DFT results

Ti8CN2 (space group C2/m) | r2SCAN meta-GGA | real dielectric function ε_1(633 nm): 3.6 | imaginary part of the dielectric constant at a wavelength of 633 nm: 20
CrW₃Cu₄Al₄ intermetallic (space group I4mm, #107) | r2SCAN meta-GGA | formation energy from the elements: -0.1 eV per atom
Ag₂CdSiSeTe₃ (space group Cm, #8) | PET-OMat-S (machine-learned potential) | VRH shear modulus G: 14.11 GPa | E_Hill: 37.89 GPa | Poisson's ratio (Voigt–Reuss–Hill average): 0.343 | longitudinal sound velocity v_l (polycrystalline): 3.272 km/s | polycrystalline shear wave velocity: 1.601 km/s | Debye temperature from elastic constants: 170.7 K
Cs₂NaAuF₆ (cesium sodium gold fluoride) (space group I4/mmm, #139) | r2SCAN meta-GGA | energy above hull (E_hull): 7 meV/atom | atomization energy per atom: 3.45 eV per atom | density: 5.45 g/cm3 | ΔH_f (incl. SOC): -2.346 eV per atom
Ba₆AsN₂Br₃ (space group C2/m, #12) | r²SCAN+rVV10 | energy above hull (E_hull): 28 meV/atom | atomization energy per atom: 4.14 eV per atom | density: 5.10 g/cm3
BaMn2As2 (space group I4/mmm), (103) surface, ending in Mn over As | r2SCAN meta-GGA | mean tensile surface stress (τ_11 + τ_22)/2: 0.6 N/m
La₄PtSi₃ (lanthanum platinum silicide) (space group Pmm2, #25) | r2SCAN meta-GGA (remark: metallic, and in good metals electrons carry most of the heat) | ratio of bulk to shear moduli (K/G): 2.51 | longitudinal acoustic velocity: 4.00 km/s | S-wave velocity V_S: 2.04 km/s | mean sound velocity v_m: 2.29 km/s | θ_Debye: 230 K | minimum lattice contribution to the thermal conductivity: 0.51 W m⁻¹ K⁻¹
CuMnPdO₄ (copper manganese palladium oxide) (space group Imma, #74) | r²SCAN+U | electron effective mass along [100]: 0.47 m_0 | electron effective mass m_e* along the c direction: 0.78 m_0 | b-axis electron effective mass: 1.3 m_0
tetragonal GeO₂, As dopant on a Ge site complexed with a Ge vacancy | r2SCAN meta-GGA (remark: As_Ge–v_Ge can rearrange into a lower defect; v_Ge can rearrange into a lower defect) | E_bind for As_Ge[+] + V_Ge[3-] -> (As_Ge-V_Ge)[2-] (isolated defects minus complex): 1.52 eV
AuSn intermetallic (space group Pnma, #62), (110) facet, thickness t = 9.9 Å | WC | theoretical band-gap energy: 0.0 eV [experiment: bulk AuSn (B8_1, P63/mmc): band gap = 0 eV (a metal, no gap)]
C₂HN₃PbS (space group Pbca, #61) | r²SCAN+rVV10 | ratio of bulk to shear moduli (K/G): 1.88 | longitudinal acoustic velocity: 2.81 km/s | S-wave velocity V_S: 1.56 km/s | mean sound velocity v_m: 1.74 km/s | θ_Debye: 210 K | minimum lattice contribution to the thermal conductivity: 0.54 W m⁻¹ K⁻¹
SrCaN4 (space group C2) | r2SCAN meta-GGA | elastic constant C44: 49.3 GPa | elastic constant C55: 41.2 GPa | elastic constant C66: 32.5 GPa | elastic constant C15: -22.2 GPa | elastic constant C25: 13.2 GPa | elastic constant C35: -1.9 GPa
Sr₂Au₂Zn₃ intermetallic (space group C2/m, #12) | r2SCAN meta-GGA | first-neighbor distance r(Au–Zn): 2.68 Å | first-neighbor distance r(Sr–Au): 3.19 Å
SrCu2SiS4 (space group I-42m) | PET-OMAD-S (machine-learned potential) | lowest optical-branch frequency at the BZ center (negative for an imaginary mode): 60.69 1/cm | average lattice thermal conductivity at 300 K: 1.150 W m⁻¹ K⁻¹ | κ_lat ⊥ c at 300 K: 1.343 W m⁻¹ K⁻¹ | c-axis lattice thermal conductivity at 300 K: 0.764 W m⁻¹ K⁻¹ | isotopically pure lattice thermal conductivity κ_pure at 300 K, averaged over x, y and z: 1.152 W m⁻¹ K⁻¹
GaAl₂ intermetallic (space group Fddd, #70) | r2SCAN meta-GGA | volume-normalized absorption cross section of a small nanosphere in water (400–700 nm): 2.1 μm²/μm³ | volume-normalized absorption cross section of a small nanosphere in water (700–1350 nm): 0.74 μm²/μm³
MgRuSi (space group I4mm) | r2SCAN meta-GGA | bulk resistivity times mean free path along the axis where the product is largest: 131 ×10⁻¹⁶ Ω m²